First-principles data

| compound | space group | functional | result |
|---|---|---|---|
| Cd2STe | Cm | SevenNet-0 (machine-learned potential) | cell volume V 992.4 Å³; number of atoms in the cell 32; volume per atom 31.01 Å³ |
| Li₄ZnCdGe₂S₈ | Amm2 | PET-MAD-S 1.6 (machine-learned potential) | cell volume V (32 atoms) 654.4 Å³ |
| Sr8RhZr7O24 | P-1 | r2SCAN0 | cell volume V 538.0 Å³; number of formula units Z 1; volume per atom 13.45 Å³ |
| In2ScTi5Ag4 | I4/mmm | SevenNet-0 (machine-learned potential) | cell volume V 452.3 Å³; number of atoms in the cell 24 |
| TaFeB₃ | Cmcm | r2SCAN | cell volume V 175.0 Å³; number of atoms in the cell 20 |
| CsAgNpSe₃ | Cmcm | r2SCAN+rVV10 | cell volume V 716.4 Å³; number of formula units Z 4; volume per atom 29.85 Å³ |
| La₂CdZnBi₂O₂ | P4̄m2 | HSE06 | cell volume V 185.5 Å³; number of formula units Z 1 |
| Zn4SSe3 | P-43m | PBEsol | cell volume V 172.6 Å³; number of atoms in the cell 8 |
| C₄H₁₁NO₂ | P2₁/c | r2SCAN+D3(BJ) | cell volume V (Z = 4) 539.5 Å³; volume per atom 7.493 Å³ |
| inyoite (CaB₃O₃(OH)₅·4H₂O) | - | BEEF-vdW | cell volume V (Z = 4) 1066 Å³; volume per atom 9.190 Å³ |
| cubic Laves phase LaRu₂ | - | PBE | cell volume V 458.8 Å³; number of atoms in the cell 24; volume per atom 19.12 Å³ |
| GeSb₂Se₄ | R3̄m | rVV10 | cell volume V (hexagonal axes, Z = 3) 565.6 Å³; volume per atom 26.94 Å³ |
| HfO(OH)Cl | C2/m | HSE06 | cell volume V 295.6 Å³; number of atoms in the cell 20 |
| Ge₃MoF₉ | Cc | r2SCAN+U | cell volume V (52 atoms) 894.9 Å³ |
| ScIrGe | Pnma | r2SCAN | cell volume V 199.9 Å³; number of formula units Z 4 |
| Ga₄Si | I4₁/a | r2SCAN | cell volume V (Z = 4) 376.6 Å³; volume per atom 18.83 Å³ |
| VNi₅As | P4/mmm | LDA | cell volume V 80.22 Å³; number of atoms in the cell 7; volume per atom 11.46 Å³ |
| A15 V3Ge | Pm-3n | LDA | cell volume V (8 atoms) 101.5 Å³ |
| SrNiO₂ | Cmcm | r2SCAN | cell volume V (16 atoms) 221.3 Å³ |
| Ge₂BiSbTe₅ | Cm | r2SCAN | cell volume V (Z = 2) 591.3 Å³ |
| In2Al2N3P | P3m1 | r2SCAN | cell volume V 118.6 Å³; number of formula units Z 1 |
| MoSeTe | Pmn2₁ | r2SCAN+D3(BJ) | cell volume V 287.9 Å³; number of formula units Z 4 |
| HfCo2Au | P4/mmm | rVV10 | cell volume V (Z = 1) 58.98 Å³ |
| Kr | Fm3̄m | rVV10 | cell volume V 168.1 Å³; number of atoms in the cell 4 |
| AlInGa₂Sb₃As | Cm | HSE06 | cell volume V 460.7 Å³; number of atoms in the cell 16 |
| Sn₂GeBr₆ | P3̄1m | vdW-DF2 | cell volume V (9 atoms) 329.4 Å³ |
| Ca3InN | Pm-3m | r2SCAN | cell volume V (5 atoms) 119.5 Å³ |
| CsRb2KS2 | P-4m2 | rev-vdW-DF2 | cell volume V (6 atoms) 232.2 Å³ |
| farringtonite Mg₃(PO₄)₂ | P2₁/c | BEEF-vdW | cell volume V 331.8 Å³; number of formula units Z 2 |
| TaCoRh | C2/m | SevenNet-0 (machine-learned potential) | cell volume V 168.5 Å³; number of atoms in the cell 12 |
| TaNbN2 | P-6 | SevenNet-0 (machine-learned potential) | cell volume V 139.9 Å³; number of atoms in the cell 12 |
| Li2Ge4Sb5As | Cm | HSEsol+SOC | cell volume V 652.6 Å³; number of formula units Z 2; volume per atom 27.19 Å³ |